{"formula": "SnMnTeO6", "sg": "P321", "xc": "r2SCAN+U and HSE06", "elastic constant (C11) [GPa]": 269, "elastic constant (C12) [GPa]": 117, "elastic constant (C13) [GPa]": 109, "elastic constant (C33) [GPa]": 188, "elastic constant (C44) [GPa]": 63.4, "elastic constant (C14) [GPa]": 2.1}
{"formula": "Nd4O4Se3", "sg": "Amm2", "xc": "r2SCAN+SOC", "undoped Seebeck coefficient (a, 900 K) [μV/K]": -441, "undoped Seebeck coefficient (b, 900 K) [μV/K]": 609, "undoped Seebeck coefficient (c, 900 K) [μV/K]": 267}